crystal, space group, method, energy above the convex hull [meV/atom], energy of cohesion [eV atom⁻¹], calculated density [g/cm^3], formation enthalpy with spin-orbit coupling [eV atom⁻¹]
Rb3K4O2I3, "Immm, #71", r2SCAN+rVV10, 26, 2.82, 3.36, -1.456
Bi2N2Se3, P-1, r2SCAN+rVV10, 103, 3.48, 5.80, -0.153